C7H14ClN10O6Sm [P-1]
functional: r2SCAN+rVV10
volume: 9 Å³/atom